First-principles data

1. Tl6At5Br (space group No. 12): r2SCAN+rVV10 computed minimum vertical gap between the valence and conduction bands 1.84 eV, computed energy gap including spin-orbit interaction 1.21 eV, computed direct gap Eg,dir with spin-orbit coupling included 1.22 eV
2. Rb2SbCl3F2 (space group No. 2): r2SCAN+rVV10 mean Rb Bader volume 26.8 Å³, mean Sb Bader volume 18.0 Å³, mean Cl Bader volume 32.7 Å³, mean F Bader volume 16.8 Å³
3. CrZnMg6O8 (space group No. 123): HSE06 computed E_gap 0.00 eV
4. C10H8CdCl2N2 (space group C2/c): r2SCAN+rVV10 effective mass of electrons 5.00 m0
5. Ga2InBaGe (space group No. 44): r2SCAN shear modulus of elasticity 23.4 GPa, Young's modulus E 60.7 GPa, Poisson's ratio ν 0.30, theoretical density 6.25 g/cm^3, B 49.5 GPa, universal anisotropy index A^U 1.7
6. IrRbNaKH6 (space group No. 216): PBEsol frequency of the lowest Γ-point optical mode (negative values denote imaginary frequencies) -283.2 cm-1, average high-frequency dielectric constant 3.588, static refractive index n(0) averaged over directions 1.894, double refraction (ne − no) 0.000
7. Fe8V (space group No. 139): r2SCAN + SOC spin magnetization 1.96 T
8. melt-quenched amorphous Hf0.6Y0.22Al0.18O1.31N0.33: r2SCAN (remark: a learned potential made the glass) low-frequency dielectric constant 17.943
9. ZrHf4S10 (space group No. 12), two-dimensional crystal, 1L: r2SCAN+D3(BJ) energy of cleavage 0.34 J m⁻²
10. Hg3S2Te (space group P3m1): r2SCAN frequency of the lowest Γ-point optical mode (negative values denote imaginary frequencies) 14.33 cm-1
11. ZnAuAg3 (space group No. 12): r2SCAN imaginary part of the interband dielectric function at 0.5 eV 125, imaginary part of the interband dielectric function at 0.75 eV 53, imaginary part of the interband dielectric function at 1 eV 26, imaginary part of the interband dielectric function at 1.25 eV 13, imaginary part of the interband dielectric function at 1.5 eV 7.3, imaginary part of the interband dielectric function at 2 eV 3.4
12. NaAgXeO2 (space group P21/c): r2SCAN volume per atom 23.8 Å³/atom
13. CrFeRb2Se4 (space group No. 70): r2SCAN+rVV10 magnetic moment per atom 0.00 μB/atom
14. K3Li2IO6 (space group C2/m): r2SCAN lithium electric field gradient (Vzz) 0.32 ×10²¹ V/m², electric field gradient asymmetry η at the lithium nucleus 0.98, Li quadrupolar coupling magnitude 0.307 MHz, position of the highest-frequency peak in the lithium NQR spectrum 0.176 MHz, iodine electric field gradient (Vzz) 2.30 ×10²¹ V/m², electric field gradient asymmetry η at the iodine nucleus 0.01
15. GeTe2 (space group Pbcn), +4.5% shear strain between [100] and [001]: vdW-DF3-opt2 frequency of the lowest Γ-point optical mode (negative values denote imaginary frequencies) 15.02 cm-1
16. IrPd2Se2 (space group No. 72): r2SCAN average partial charge on palladium by Bader partitioning 0.10 e, average partial charge on iridium by Bader partitioning -0.03 e, average partial charge on selenium by Bader partitioning -0.08 e
17. Ba2VO9P2 (space group No. 15): r2SCAN+U specific heat at constant volume at 298 K 0.452 J/g·K
18. melt-quenched amorphous Ge40Te31Sb17Se12: r2SCAN+rVV10 (remark: a learned potential made the glass) density (d) 5.459 g/cm^3, elastic modulus 28.984 GPa, ⟨CN⟩ 3.007, average bond length 2.668 angstrom, formation energy relative to the pure elements 0.033 eV per atom
19. NH4CsF2 (space group No. 62), cesium self-interstitial, assuming phase equilibrium with the bulk decomposition products: r2SCAN with HSE06 band edges defect formation energy at mid-gap 1.01 eV
20. InZr6Sc (space group No. 123): r2SCAN bulk modulus B0 90 GPa
21. orthorhombic RuB2: r2SCAN + SOC (remark: The undoped crystal's own electrons and holes change the coefficient by 10 μV/K or more up to 10²¹ per cm³ at 300 K, up to 10²¹ at 600 K and up to 10²¹ at 900 K, and the second set's often at heavier doping and lower temperature too. Those values, of which some even have their sign reversed, hang on the overlap, and on giving electrons and holes the same relaxation time. r2SCAN can close a real gap. HSE06 gives these bands no gap) intrinsic conductivity per unit relaxation time (σ/τ) at room temperature 270 ×10¹⁸ per Ω m s, intrinsic conductivity per unit relaxation time (σ/τ) at T = 600 K 270 ×10¹⁸ per Ω m s, intrinsic conductivity per unit relaxation time (σ/τ) at T = 900 K 270 ×10¹⁸ per Ω m s
22. CuMg15 (space group No. 187): r2SCAN resistivity–mean free path product along the worst axis 14.1 ×10⁻¹⁶ Ω m²
23. AlGaB2N4 (space group No. 38): PBEsol (remark: without LO-TO splitting) maximum zone-center phonon frequency (no LO-TO splitting) 938 cm-1
24. Sr2C3 (space group Fdd2): r2SCAN phonon free energy at 50 K 76 meV/atom, phonon free energy at 100 K 73 meV/atom, phonon free energy at 200 K 60 meV/atom, phonon free energy at 298 K 38 meV/atom, phonon free energy at 600 K -62 meV/atom, phonon free energy at 1000 K -249 meV/atom